{"formula": "Ag2Si", "sg": "P4/nmm", "xc": "vdW-DF2", "cell volume (Z = 2) [Å³]": 121.9, "volume per atom [Å³]": 20.32}
{"formula": "Zn2Cd3SSe4", "sg": "Imm2", "xc": "PET-OMat-S (machine-learned potential)", "cell volume [Å³]": 530.4, "number of formula units Z": 2}
{"formula": "rhombohedral AlInZn3S6", "sg": "R3m", "xc": "r2SCAN+D3(BJ)", "cell volume (hexagonal axes) [Å³]": 661.4, "number of atoms in the cell": 33, "volume per atom [Å³]": 20.04}
{"formula": "monoclinic CdAg2GeSeTe3", "sg": "Cm", "xc": "DFT-HSE06", "cell volume [Å³]": 494.2, "number of formula units Z": 2, "volume per atom [Å³]": 30.88}
{"formula": "Ga8Te12S3", "sg": "C2/c", "xc": "r2SCAN+rVV10", "cell volume (92 atoms) [Å³]": 2613}
{"formula": "monoclinic AlCuGeSiP4", "sg": "Pc", "xc": "DFT-r2SCAN", "cell volume (Z = 2) [Å³]": 303.0}
{"formula": "orthorhombic Al2GaBN4", "sg": "Pmm2", "xc": "PBE+D3(BJ)", "cell volume (Z = 1) [Å³]": 93.54}
{"formula": "ZnSnS2", "sg": "Pmm2", "xc": "PW91", "cell volume (Z = 1) [Å³]": 88.23}
{"formula": "2H-silicon", "xc": "PET-OMAD-S (machine-learned potential)", "cell volume [Å³]": 80.12, "number of atoms in the cell": 4}
{"formula": "tetragonal TiRb2Br4Cl2", "sg": "I4/mmm", "xc": "DFT-PBEsol", "cell volume (Z = 2) [Å³]": 540.2}
{"formula": "monoclinic YHoCs2Se4", "sg": "P2/m", "xc": "r2SCAN+rVV10", "cell volume [Å³]": 253.8, "number of atoms in the cell": 8}
{"formula": "orthorhombic NbTi3Si2", "sg": "Fmm2", "xc": "PET-OMat-S (machine-learned potential)", "cell volume [Å³]": 379.9, "number of formula units Z": 4}
{"formula": "tetragonal Sn2ZnLu", "sg": "P4/nmm", "xc": "HISS", "cell volume (8 atoms) [Å³]": 178.7, "volume per atom [Å³]": 22.34}
{"formula": "tetragonal TiSr3Sb", "sg": "P4/nmm", "xc": "DFT-r2SCAN", "cell volume [Å³]": 403.3, "number of atoms in the cell": 10, "volume per atom [Å³]": 40.33}
{"formula": "RbKSn2", "sg": "I41/acd", "xc": "r2SCAN+rVV10", "cell volume [Å³]": 2513, "number of atoms in the cell": 64, "volume per atom [Å³]": 39.27}
{"formula": "trigonal Mg9Sb2Te6", "sg": "P-3m1", "xc": "r2SCAN+rVV10", "cell volume (Z = 1) [Å³]": 444.0}
{"formula": "orthorhombic GaIr5Sc6", "sg": "Immm", "xc": "DFT-r2SCAN", "cell volume [Å³]": 404.9, "number of formula units Z": 2}
{"formula": "Nb2W2VC5", "sg": "P3m1", "xc": "rSCAN", "cell volume (10 atoms) [Å³]": 106.2, "volume per atom [Å³]": 10.62}
{"formula": "rhombohedral Au4Sr3", "sg": "R-3", "xc": "DFT-r2SCAN", "cell volume (hexagonal axes) [Å³]": 1128, "number of formula units Z": 6}
{"formula": "MgCdCu2O4", "sg": "P3m1", "xc": "PET-OMat-S (machine-learned potential)", "cell volume [Å³]": 207.9, "number of formula units Z": 2}
{"formula": "orthorhombic Ga2InSb3", "sg": "C222", "xc": "DFT-r2SCAN", "cell volume [Å³]": 740.9, "number of formula units Z": 4}
{"formula": "tetragonal CdAg2SiS4", "sg": "I-42m", "xc": "DFT-HSE06", "cell volume [Å³]": 360.1, "number of formula units Z": 2}
{"formula": "cubic CoMn", "sg": "Pm-3m", "xc": "SCAN", "cell volume [Å³]": 22.81, "number of formula units Z": 1}
{"formula": "tetragonal Co2Mg3F12", "sg": "P-421m", "xc": "DFT-r2SCAN", "cell volume (Z = 2) [Å³]": 388.6}